Calculated properties

1. Cs₂KRhF₆ (space group Fm-3m): r²SCAN bulk over shear modulus 2.08, longitudinal sound speed 3.79 km/s, transverse sound speed 2.05 km/s, mean sound speed 2.29 km/s, Debye temperature 257 K, minimum lattice thermal conductivity 0.63 W/(m K)
2. La₄Ag₃ (space group I4/mmm): r²SCAN (remark: metallic, and in good metals electrons carry most of the heat) bulk over shear modulus 2.11, longitudinal sound speed 2.93 km/s, transverse sound speed 1.58 km/s, mean sound speed 1.76 km/s, Debye temperature 170 K, minimum lattice thermal conductivity 0.35 W/(m K)
3. Y4PtAsSe2 (space group P2/m): r²SCAN (remark: metallic, and in good metals electrons carry most of the heat) bulk over shear modulus 1.96, longitudinal sound speed 4.38 km/s, transverse sound speed 2.41 km/s, mean sound speed 2.69 km/s, Debye temperature 275 K, minimum lattice thermal conductivity 0.61 W/(m K)
4. fluor-topaz (Al₂SiO₄F₂): r²SCAN bulk over shear modulus 1.42, longitudinal sound speed 9.47 km/s, transverse sound speed 5.71 km/s, mean sound speed 6.31 km/s, Debye temperature 886 K, minimum lattice thermal conductivity 2.6 W/(m K); vs lab value: longitudinal speed of sound = 8.9 km/s (topaz, mean value for mineral), transverse speed of sound = 5.3 km/s (topaz)